compound & space group & case & method & remark & result & experiment \\
\hline
VMnNi2 & I4/mmm & - & r²SCAN & doubtful & density 7.950 g/cm³; mean distance to the nearest neighbour 2.523 Å; lattice constant a 3.569 Å; lattice constant c 7.324 Å; mean distance from the V site to its 12 nearest neighbours 2.545 Å & - \\
In₃₃Si₅.₈O₆₁.₂ glass & - & - & r2SCAN+rVV10 & a learned potential made the glass & density 6.21 g/cm³ & - \\
A15 trichromium silicide & - & non-spin-polarized & r²SCAN & - & density 6.80 g/cm³; cohesive energy 3.94 eV/atom; states at Fermi level 0.643 per eV per atom & Cr3Si (A15, Pm-3n): density = 6.52 g/cm³ (pycnometric) \\
orthorhombic Sc₃O₄Cl & Cmcm & - & r²SCAN & - & density 3.53 g/cm³; energy above competing phases 25 meV/atom; cohesive energy 6.69 eV/atom & - \\
orthorhombic TlPd₃Fe & Cmmm & - & r²SCAN & - & density 11.94 g/cm³; energy above competing phases 23 meV/atom; cohesive energy 3.99 eV/atom; states at Fermi level 0.35 per eV per atom & - \\
spinel MgLu₂Se₄ & - & - & r2SCAN+rVV10 & - & density 6.18 g/cm³; energy above competing phases -2 meV/atom; cohesive energy 5.03 eV/atom & - \\
trigonal Rh₃GaFeCu₃O₉ & P3m1 & - & r2SCAN+U & - & density 6.58 g/cm³; energy above competing phases 21 meV/atom & - \\
Bi8Zn16NbV7O48 & P1 & - & r²SCAN & - & density 6.24 g/cm³; energy above competing phases 13 meV/atom; cohesive energy 4.64 eV/atom & - \\